| Compound | Space group | Theory | Remark | Result |
|---|---|---|---|---|
| strontium silver palladium fluoride SrAg₂PdF₆ | P2₁/c, no. 14 | DFT-r2SCAN | - | unit cell volume (20 atoms) 308.6 Å³; volume per atom 15.43 Å³ |
| HgSnF6 | R-3 | PET-MAD-S 1.6 (machine-learned potential) | - | unit cell volume (hexagonal axes) 365.6 Å³; number of formula units Z 3 |
| CoOPdSe | R3m, no. 160 | DFT-PBE | - | unit cell volume (hexagonal axes) 175.7 Å³; number of atoms in the cell 12 |
| SeSi | Cmc2₁, no. 36 | r2SCANh | - | unit cell volume 204.4 Å³; number of formula units Z 4 |
| lanthanum lutetium scandium oxide LaLuSc₂O₆ | P-3m1, no. 164 | DFT (LDA) | - | cell volume 134.5 Å³; number of atoms in the cell 10 |
| strontium calcium telluride SrCaTe₂ | R-3m, no. 166 | MACE-MPA-0 (machine-learned potential) | - | unit cell volume (hexagonal axes) 423.9 Å³; number of formula units Z 3 |
| ordered Sn₀.₄₃₇₅Ge₀.₃₇₅Si₀.₁₈₇₅ | Pm, no. 6 | GFN1-xTB (tight binding) | - | unit cell volume (16 atoms) 438.8 Å³ |
| AuAgMg2 | Fm-3m | MACE-MPA-0 (machine-learned potential) | - | unit cell volume (16 atoms) 289.7 Å³; volume per atom 18.10 Å³ |
| zinc indium selenide ZnIn₂Se₄ | I-4, no. 82 | DFT-PBEsol | - | conventional cell volume (14 atoms) 370.4 Å³ |
| Bi₃S₂Se₂ | C2/m, no. 12 | DFT-PBEsol | - | unit cell volume 410.6 Å³; number of formula units Z 2 |
| PtPdSi2 | P21/m | MACE-MPA-0 (machine-learned potential) | - | cell volume V 119.8 Å³; number of formula units Z 2; volume per atom 14.98 Å³ |
| AgAlO₈S₂ | C2/m, no. 12 | MACE-MPA-0 (machine-learned potential) | - | unit-cell volume (24 atoms) 322.6 Å³ |
| C15 ZrV2 | Fd-3m | DFT-PBEsol | - | conventional cell volume 382.1 Å³; number of atoms in the cell 24; volume per atom 15.92 Å³ |
| calcium zinc germanide CaZnGe | P6₃/mmc, no. 194 | DFT-r2SCAN | - | volume of the unit cell 129.5 Å³; number of atoms in the cell 6 |
| KY2CuS4 | Cmcm | DFT-r2SCAN | - | volume of the conventional unit cell 727.7 Å³; number of atoms in the cell 32 |
| AgS₂Sb | R3m, no. 160 | DFT-PBEsol | - | cell volume V (hexagonal axes, 12 atoms) 274.1 Å³ |
| thulium nickel phosphide TmNi₄P₂ | P4₂/mnm, no. 136 | DFT-r2SCAN | - | unit cell volume 174.6 Å³; number of formula units Z 2 |
| zirconium mercury nitride Zr₂HgN | Cmcm, no. 63 | PET-OMat-S (machine-learned potential) | - | unit cell volume 273.1 Å³; number of atoms in the cell 16 |
| LuSc3In4 | I4/mmm | optPBE-vdW | - | volume of the unit cell (Z = 2) 373.2 Å³; volume per atom 23.32 Å³ |
| Cu₂PdCo₄Pt intermetallic | P4/mmm, no. 123 | EAM (force field) | doubtful: it relaxed to a cell whose proportions differ from the given one's by over 8% | volume of the conventional unit cell (Z = 1) 96.84 Å³ |
| CsPo₂U | P6₃/mmc, no. 194 | r2SCAN+rVV10 | - | cell volume V 351.6 Å³; number of atoms in the cell 8 |
| Sc₂NiZn intermetallic | Fm-3m, no. 225 | optB88-vdW | - | unit cell volume 267.5 Å³; number of formula units Z 4; volume per atom 16.72 Å³ |
| molybdenum carbide Mo₂C | P-31m, no. 162 | HSE12s | - | volume of the conventional unit cell 108.9 Å³; number of formula units Z 3 |
| strontium arsenide Sr₂As | I4/mmm, no. 139 | r2SCAN+D4 | - | unit-cell volume (12 atoms) 390.3 Å³; volume per atom 32.52 Å³ |
| cobalt zinc oxide CoZnO₂ | R-3m, no. 166 | rigid-ion Morse (force field) | - | cell volume V (hexagonal axes) 111.5 Å³; number of atoms in the cell 12 |
| Y3Fe2Si3 | Cmcm | DFT-r2SCAN | - | unit cell volume 604.2 Å³; number of atoms in the cell 32; volume per atom 18.88 Å³ |
| As₂In₅P₂Sb | Cm, no. 8 | GFN1-xTB (tight binding) | - | unit-cell volume (20 atoms) 568.7 Å³; volume per atom 28.43 Å³ |
| Ca2Rh3Cd | R-3m | DFT-r2SCAN | - | volume of the conventional unit cell (hexagonal axes) 340.4 Å³; number of formula units Z 3 |
| calcium magnesium zinc oxide Ca₂MgZn₃O₆ | R3, no. 146 | SevenNet-0 (machine-learned potential) | - | unit cell volume (hexagonal axes) 505.4 Å³; number of formula units Z 3 |
| cesium rhenium fluoride Cs₂ReF₇ | C2/c, no. 15 | DFT-r2SCAN | - | unit cell volume (Z = 4) 740.4 Å³; volume per atom 18.51 Å³ |
| InKP₂S₇ | C2, no. 5 | r2SCAN+D3(BJ) | - | volume of the unit cell (Z = 2) 540.8 Å³ |
| α-OSn | - | PBEsol+D3 | - | unit cell volume (Z = 2) 65.49 Å³ |